Within SevenNet-0 (machine-learned potential), MgAgCl$_3$ [P$\bar{3}$1m, trigonal] (remark: doubtful: it relaxed to a cell whose proportions differ from the given one's by over 8%) is found to have a ΔH$_f$ of -1.36 eV/atom.

Within r²SCAN, ordered Ba$_{0.5}$Ca$_{1.5}$IrAgN [Fmmm, orthorhombic] is found to have a ΔH$_f$ of -0.57 eV/atom.

Within HSE, PbZn$_5$S$_4$Te$_2$ [Cm, monoclinic] is found to have a ΔH$_f$ of -0.68 eV/atom.

cubic VO was studied in r²SCAN, where its ΔH$_f$ equals -2.25 eV/atom. When it is measured, the formation enthalpy is -431.8 kJ/mol (face-centred cubic, 298 K).

Within rVV10, Bi$_2$Fe$_4$O$_9$ [Pbam, orthorhombic] is found to have a ΔH$_f$ of -1.39 eV/atom.

Zn2Al2PN5 [P1] was studied in r2SCAN+rVV10, where its ΔH$_f$ equals -1.05 eV/atom.

Within SevenNet-0 (machine-learned potential), NaAu$_3$MnTe$_4$ [P$\bar{4}$3m, cubic] is found to have a ΔH$_f$ of -0.26 eV/atom.

Within r2SCAN+rVV10, Na$_4$Ca$_2$SiAs$_4$ [Cc, monoclinic] is found to have a ΔH$_f$ of -0.85 eV/atom.

Within r²SCAN, Ti$_2$Ga$_2$N [R$\bar{3}$m, rhombohedral] is found to have a ΔH$_f$ of -1.03 eV/atom.

Within r2SCAN+rVV10, Bi3InSe3Te3 [R3m] is found to have a ΔH$_f$ of -0.37 eV/atom.

ScMgGa [P6$_3$/mmc, hexagonal] was studied in r²SCAN, where its ΔH$_f$ equals -0.43 eV/atom.

Within LAK, TaCu$_2$Al [P4/mmm, tetragonal] is found to have a ΔH$_f$ of -0.02 eV/atom.